Calculated properties

[r2SCAN+rVV10 with HSE06 band edges] SnSb2Te4(0001)/Te(10-10) interface: valence band lineup (SnSb2Te4 measured from Te) = -0.05 eV, conduction band lineup (SnSb2Te4 measured from Te) = -0.24 eV
[DFT-r2SCAN] La3TiP5 (space group P63/mcm): occupation n_5d per La atom = 2.0, occupation n_4f per La atom = 0.2, centre of gravity of the occupied La 4f states with respect to the Fermi energy = -1.64 eV, occupation n_3d per Ti atom = 2.8, centre of gravity of the occupied Ti 3d states with respect to the Fermi energy = -2.50 eV, occupation n_3p per P atom = 3.7